Simulation summary

r2SCAN predicts that Ca<sub>2</sub>Ag<sub>2</sub>Sn intermetallic (space group C2/c) has an EFG V<sub>zz</sub> (Sn) of -2.22 ×10²¹ V/m² and a η of the EFG at Sn of 0.20.